Calculated properties

We ran DFT (r2SCAN) on Ba3LaTa3O12 in R3m, no. 160 and found that its average Bader charge of Ba is 1.59 e, its average Bader charge of La is 2.22 e, its average Bader charge of Ta is 2.95 e and its average Bader charge of O is -1.32 e.
We ran DFT (r2SCAN) on Ba2SrGe6 in Immm, no. 71 and found that its average Bader charge of Ba is 1.33 e, its average Bader charge of Sr is 1.38 e and its average Bader charge of Ge is -0.67 e.
When BaSnS2 in Pmc21, no. 26 is calculated with r2SCAN+rVV10, the average Bader charge of Ba is 1.45 e, the average Bader charge of Sn is 0.91 e and the average Bader charge of S is -1.18 e.
We ran r2SCAN+U on CoFeO(PO4) in Pnma, no. 62 and found that its average Bader charge of Co is 1.45 e, its average Bader charge of Fe is 1.98 e, its average Bader charge of P is 3.90 e and its average Bader charge of O is -1.46 e.
When VMo5Rh6 in Immm is calculated with DFT (r2SCAN), the average Bader charge of V is 1.09 e, the average Bader charge of Mo is 0.65 e and the average Bader charge of Rh is -0.73 e.
When CaMg5Sn2 in Immm, no. 71 is calculated with DFT (r2SCAN), the average Bader charge of Ca is 1.39 e and the average Bader charge of Sn is -3.14 e.
When La3ON2 in Immm, no. 71 is calculated with DFT (r2SCAN), the average Bader charge of La is 1.72 e, the average Bader charge of O is -1.46 e and the average Bader charge of N is -1.85 e.
We ran DFT (r2SCAN) on LaScMoO6 in P312, no. 149 and found that its average Bader charge of La is 2.30 e, its average Bader charge of Sc is 2.09 e, its average Bader charge of Mo is 2.89 e and its average Bader charge of O is -1.21 e.
We ran DFT (r2SCAN) on Sn3SbAs4 in Cmmm, no. 65 and found that its average Bader charge of Sn is 0.73 e, its average Bader charge of Sb is 0.53 e and its average Bader charge of As is -0.68 e.
When C22H36N4O12 in P-1, no. 2 is calculated with r2SCAN+rVV10, the average Bader charge of C is 0.57 e, the average Bader charge of H is 0.20 e, the average Bader charge of O is -1.26 e and the average Bader charge of N is -1.14 e.
When VCr2B2 in P4/mbm, no. 127 is calculated with DFT (r2SCAN), the average Bader charge of V is 0.89 e, the average Bader charge of Cr is 0.62 e and the average Bader charge of B is -1.06 e.
We ran DFT (r2SCAN) on LaPdPtGe2 in P4/nmm, no. 129 and found that its average Bader charge of La is 1.64 e, its average Bader charge of Pd is -0.62 e, its average Bader charge of Pt is -1.28 e and its average Bader charge of Ge is 0.13 e.